DFT results

formula; space group; functional; volume of the conventional unit cell (Z = 4) [Å³]
Cd1 Ir2 Sc1; #225; PBEsol; 259.9